DFT results

Ba2LiO2Br (R-3m) by PBEsol → K0 45 GPa